Computed values

Calculations on Li2ZrO3 (C2/m) with HSE06, with r2SCAN's spin-orbit correction yield a computed band gap energy E_g of the photodiode material of 5.78 eV.